Q: What does HSE06 hybrid DFT give for a (100)-oriented MgIn2S4 surface (Fd-3m) (terminated by a half-occupied layer of Mg, with In2S4 beneath, from the bulk band edges)?
A: The surface ionization potential is 6.96 eV.

Q: What does r2SCAN meta-GGA give for Ag6RuF12 (R-3)?
A: The mean on-site force constant Φii of Ag is 94 N/m, the mean on-site force constant Φii of Ru is 725 N/m and the mean on-site force constant Φii of F is 90 N/m.

Task: estimate the SevenNet-l3i5 (machine-learned potential) result for IrNiCoCu (P3m1).
Answer: mean atomic volume 12.3 Å³ per atom

Q: What does r2SCAN meta-GGA give for a self-trapped hole in Zn2OS (I-42d) (remark: no self-trapped carrier was found)?
A: The trapping energy is 0.00 eV.

Task: estimate the r2SCAN meta-GGA result for delta-Al(OH)3 (temperature: 300 K).
Answer: thermal-conductivity-weighted median phonon group velocity 5.2 km/s

Task: estimate the r2SCAN meta-GGA result for a (01-12)-oriented Sr3GeN3 surface (R-3) (Sr-terminated, with N beneath).
Answer: vertical relaxation of surface strontium (negative towards the centre of the slab) -0.04 Å

Task: estimate the r2SCAN meta-GGA result for V10Ga6N (P-31m).
Answer: Curie temperature 291 K, MFA critical temperature Tc 506 K, TCW -136 K and magnon energy bandwidth 508 meV

Task: estimate the DFT (PBEsol) result for PtPd2Cd (P4/mmm) (remark: doubtful).
Answer: mean Fermi speed 3.621 10⁵ m/s

Task: estimate the r2SCAN meta-GGA result for Ti3Mo3Ge2Si (P-62m).
Answer: Mo–Si nearest-neighbor distance 2.45 Å, Mo–Ge nearest-neighbor distance 2.63 Å and Ti–Si nearest-neighbor distance 2.67 Å

Q: What does r2SCAN meta-GGA give for the (100) surface of Y4Ge3 (I-43d) (ending in half a plane of Y over Ge)?
A: The workfunction is 2.84 eV.

Q: What does r2SCAN with HSE06 band edges give for interstitial La in La2WO6 (Pmn21) (remark: further charges may be stable)?
A: The emission linewidth at room temperature for hole capture by the +2 charge state is 0.65 eV.

Task: estimate the r2SCAN with HSE06 band edges result for Zn_{i} in periclase (MgO) (optimal growth conditions for forming the defect) (remark: further charges may be stable).
Answer: formation energy ΔEf with the Fermi level at the center of the bandgap 7.25 eV

Task: estimate the r2SCAN meta-GGA result for SrCa2WO6 (R3) (at 600 K).
Answer: third-order force as a percentage of the second-order force for classical thermal displacements 23, % of heat-carrying phonon scattering from 4ph processes 9 and off-diagonal contribution to lattice thermal conductivity in percent 26

Task: estimate the HSE06 hybrid DFT result for TiCl2F (Immm).
Answer: calculated Eg 2.64 eV

Q: What does r2SCAN meta-GGA give for La2Pr2O4Se3 (Amm2)?
A: The me* along a is 0.10 m₀, the me*[010] is 1.6 m₀ and the me* along c is 2.7 m₀.

Task: estimate the r2SCAN meta-GGA result for beta-CdTeO3 (temperature: 300).
Answer: four-phonon contribution to the total scattering rate of heat-carrying phonons at room temperature (BTE, r2SCAN) 14.9 % and cutoff MFP giving half of the total lattice thermal conductivity at room temperature by the BTE with the r2SCAN meta-GGA 11.4 nm

Q: What does DFT (PBEsol) give for Nb2CSb MAX phase (P63/mmc) (remark: without LO-TO splitting)?
A: The highest Γ-point phonon frequency is 618 cm-1.

Q: What does r2SCAN meta-GGA give for ilmenite CdSnO3 (R-3)?
A: The r.m.s. amplitude of thermal vibration of Cd along the c-axis at T = 298 K is 0.086 Å, the square root of the mean-square displacement (MSD) of Cd along an axis normal to c at 298 K is 0.079 Å, the r.m.s. amplitude of thermal vibration of Sn along the c-axis at T = 298 K is 0.074 Å, the square root of the mean-square displacement (MSD) of Sn along an axis normal to c at 298 K is 0.061 Å, the r.m.s. amplitude of thermal vibration of O along the c-axis at T = 298 K is 0.088 Å and the square root of the mean-square displacement (MSD) of O along an axis normal to c at 298 K is 0.079 Å.

Task: estimate the HSE06 hybrid DFT result for ordered Hg0.125Zn0.875Se (P3m1) (lattice fixed to that of HgZn7S8).
Answer: calculated Eg 1.79 eV

Q: What does r2SCAN+rVV10 give for a Ge(111)/SnS(100) stack?
A: The ideal work of separation (W_sep) is 0.660 J/m^2, the shortest nearest-neighbour distance across the interface is 2.29 Å and the interface dipole barrier is 0.425 eV.

Task: estimate the r2SCAN+rVV10 result for RbLuSe2 (R-3m).
Answer: mean on-site force constant Φii of Rb 38 N/m, mean on-site force constant Φii of Lu 119 N/m and mean on-site force constant Φii of Se 94 N/m

Task: estimate the r2SCAN+rVV10 result for a (11-1)-oriented Cs2SiSe2S surface (C2/m).
Answer: surface ionization potential 4.17 eV

Q: What does r2SCAN meta-GGA give for Cu3TaTe2Se2 (Cmm2) (temperature: 300)?
A: The κph ∥ c (300 K, BTE, r2SCAN) is 4.01 W m-1 K-1.

Task: estimate the r2SCAN+rVV10 shifted to the HSE06 gap result for RbK2VSe4 (I-42m).
Answer: long-wavelength index of refraction 2.28, ε_inf 5.22, refractive index at 589 nm 2.84, double refraction at long wavelengths 0.004, birefringence at a wavelength of 589 nm 0.047 and direct optical absorption onset E_onset at 1 μm⁻¹ 2.00 eV

Q: What does r2SCAN+U give for SrNiF4 (Cmc2_1)?
A: The n-type DOS effective mass is 15 m₀, the conduction band effective density of states Nc at room temperature is 1.4e+21 per cm³, the gap to the next-higher conduction band in the same spin channel is 0.00 eV, the effective mass of a hole (m*h) is 16 m₀, the mdh* is 16 m₀ and the effective valence band density of states (300 K) is 1.6e+21 per cm³.

Q: What does r2SCAN meta-GGA give for Zn2GaAl2 (C2/m)?
A: The color coordinate L* is 95, the a* (CIELAB colour) is 0.00, the CIE b* is 0.00 and the chroma in the CIE L*a*b* colour space is 1.

Q: What does r2SCAN+SOC give for P_{S} (site 4 of 4) in Hg2ZnS2Se (Cm) (1-in-12 replacement) (remark: doubtful: it includes the strain energy of another functional's geometry)?
A: The energy of substitution is 1.74 eV.

Q: What does WC give for MoCo2Al (Fm-3m) (moments alternating up-down-up-down)?
A: The magnetic moment is 0.00 μB per atom.

Q: What does r2SCAN meta-GGA give for Ni7ZnP2 (I4/mmm)?
A: The electric field gradient (EFG) Vzz at zinc nuclei is -0.68 ×10²¹ V/m², the Zn quadrupolar asymmetry parameter ηQ is 0.00, the magnitude of the Zn quadrupole coupling constant is 1.99 MHz, the highest nuclear quadrupole resonance frequency of zinc is 0.597 MHz, the electric field gradient (EFG) Vzz at phosphorus nuclei is 0.69 ×10²¹ V/m² and the P quadrupolar asymmetry parameter ηQ is 0.00.

Task: estimate the r2SCAN+rVV10 result for a Ge2Sb2Te5(0001)/InAs(111)A stack.
Answer: ideal work of separation (W_sep) 0.41 J/m^2, shortest nearest-neighbour distance across the interface 3.14 Å and interface dipole barrier 0.00 eV

Q: What does r2SCAN meta-GGA give for Cu2ZnSiSe4 (Pmn2_1)?
A: The nonpolar reference energy per atom above the polar state is 256 meV per atom.

Task: estimate the r2SCAN+rVV10 result for NaCa2AcS4 (P2/m).
Answer: me* along [101] 0.34 m₀, me*[010] 0.36 m₀ and me* along [10−1] 3.3 m₀